At the DFT (r2SCAN) level, intermetallic TiVAl2 [P4/mmm, no. 123] shows a DOS(E_F) of 0.46 per eV per atom.
At the hybrid DFT (HSE06) level, sodium lithium technetium fluoride (NaLiTcF6) [P-31c, no. 163] shows a computed E_g of 4.49 eV.
According to DFT (r2SCAN), yttrium zirconium nickel telluride (Y3Zr3NiTe2) [P-62m, no. 189] has an interband ε_2 at 0.5 eV of 35, an interband ε_2 at 0.75 eV of 29, an interband ε_2 at 1 eV of 32, an interband ε_2 at 1.25 eV of 23, an interband ε_2 at 1.5 eV of 16 and an interband ε_2 at 2 eV of 17.
At the DFT (r2SCAN) level, a P-for-Se substitution (P_Se) (site 2 of 3) in In4S3Se3 [Cm, no. 8] (on 1 of 9 sublattice sites) shows a lattice constant a of 13.46 Å, a lattice constant b of 4.084 Å, a cell length c of 11.46 Å, an average bond length at the dopant site (3 nearest neighbors) of 2.548 Å and a change in average atomic volume of -0.255 %.
According to DFT (r2SCAN), cobalt rhodium titanium selenide (CoRhTiSe4) [Cm, no. 8] has an E_form of -0.78 eV atom⁻¹.
At the DFT (r2SCAN) level, manganese disilicide (MnSi2) [Fm-3m, no. 225] shows a magnetic moment per atom of 0.72 Bohr magnetons per atom.
At the DFT (r2SCAN) level, Rb2Ti6O13 [C2/m] (at 300 K) shows a phonon frequency below which 50% of the heat is carried of 69 cm-1 and a phonon frequency below which 90% of the heat is carried of 301 cm-1.
According to DFT (r2SCAN), Ruddlesden–Popper bilayer strontium ruthenate [Ccce, no. 68] has a normalized volume derivative of the magnetic moment, (V/M)(dM/dV) of 0.07.
At the DFT (PBEsol) level, TiIr2Al [Fm-3m] shows a mean atomic volume of 14.1 Å3/atom.
According to r²SCAN+rVV10, a cubic Xe(111)/cubic InP(111)B stack, coincidence cell 3 has a work of separation of 0.193 J/m², a shortest interfacial contact distance of 3.72 Å and an interface dipole of -0.460 eV.
At the DFT (r2SCAN) level, V12Ge3P [Pmmm, no. 47] shows a DOS(E_F) of 1.23 per eV per atom.
According to EAM (force field), intermetallic Au3Cu5 [Cmmm, no. 65] has a lowest Γ-point phonon frequency excluding acoustic modes (imaginary reported as negative) of 66.01 cm-1.
At the rev-vdW-DF2 level, BiSbTe3 [R3m] shows a computed E_g of 0.12 eV.
According to HSE06 + SOC, the GaP/GaAsP (P fraction 0.4375) heterojunction, coherently strained to (001)-oriented AlP has a conduction band offset E_c(second layer) − E_c(first layer) of 0.063 eV, a valence band offset E_v(first layer) − E_v(second layer) of -0.391 eV, a computed band gap of the first layer of 2.149 eV and a computed band gap of the second layer of 1.821 eV.
At the r²SCAN+rVV10 level, VO2(M1) [P21/c] shows a maximum magnetic moment on an individual atom of 0.86 μB, a magnetic polarization J of 0.40 T, a magnitude of the spin polarization at the Fermi level of 100 % and a lowest energy among non-FM spin configurations, referenced to FM of 60.7 meV per magnetic atom.
According to DFT (r2SCAN), TiVAs2 [P-3m1] has an average net Bader charge per Ti atom of 1.48 e, an average net Bader charge per V atom of 1.15 e and an average net Bader charge per As atom of -1.31 e.
According to MEAM (force field), MnFe2Ni [I4/mmm] (+2% biaxial strain in the (001) plane, other dimensions held) has a lowest Γ-point phonon frequency excluding acoustic modes (imaginary reported as negative) of 158.7 cm-1.
According to hybrid DFT (HSE06), barium gold plutonium sulfide (BaAuPuS3) [Cmcm, no. 63] has a computed smallest valence-to-conduction band separation at the same k-point of 1.93 eV.
At the DFT (PBEsol) level, chalcopyrite MgSnP2 ([110] axis strained uniaxially by +3.6%) shows a lowest Γ-point phonon frequency excluding acoustic modes (imaginary reported as negative) of 82.31 cm-1.
According to r²SCAN + SOC, Hg2SnSiP4 [I-4, no. 82] (remark: The undoped crystal's own electrons and holes change the coefficient by 10 μV/K or more up to 10¹⁸ per cm³ at 900 K, and the second set's often at heavier doping and lower temperature too. Those values hang on the gap, and on giving electrons and holes the same relaxation time. r2SCAN usually makes a gap too narrow. HSE06 gives these bands a gap of 1.17 eV) has a thermoelectric power of the undoped crystal at 600 K of -440 μV K⁻¹ and a thermoelectric power of the undoped crystal at 900 K of -288 μV K⁻¹.
At the Boltzmann equation in PET-MAD, on a structure that the potential relaxed and DFT didn't level, potassium copper oxide (K5CuO4) [P21/c, no. 14] (temperature: 300) shows a direction-averaged lattice thermal conductivity at 300 K from the phonon BTE with a machine-learning interatomic potential of 1.39 W/m·K, a lattice thermal conductivity along the most conductive direction at 300 K from the Boltzmann transport equation with a machine-learned potential of 1.86 W/m·K, a MLIP-BTE phonon thermal conductivity at 300 K, minimised over all directions of 1.15 W/m·K, a κ_L anisotropy (max/min) at 300 K from the phonon BTE with an ML potential of 1.62, a κ_L,avg (300 K, isotopically pure, BTE, MLIP) of 1.39 W/m·K and an average phonon linewidth as a percentage of frequency at 300 K from a BTE calculation with a machine learning potential (MLP) of 4.07 %.
At the hybrid DFT (HSE06) level, sodium gold carbide (NaAuC2) [P4/mmm, no. 123] shows a mean atomic volume of 18.7 Å3/atom.
According to DFT (r2SCAN), lanthanum yttrium cobalt phosphide (La3YCo8P8) [P4/mmm, no. 123] has a largest sphere-integrated spin magnetic moment of 0.82 μB and an energy of the lowest competing magnetic order relative to the lowest altermagnetic order of -65 meV per magnetic atom.
At the r²SCAN+U level, calcium iron oxide (Ca4Fe9O17) [P1, no. 1] (remark: the magnetic order is undecided) shows a maximum magnetic moment on an individual atom of 3.98 μB, a magnetic polarization J of 0.00 T and a lowest energy among non-FM spin configurations, referenced to FM of -96 meV per magnetic atom.